1. LiSnAs (R-3m): GAM (remark: doubtful: it relaxed to a cell whose proportions differ from the given one's by over 8%) energy of formation -0.15 eV per atom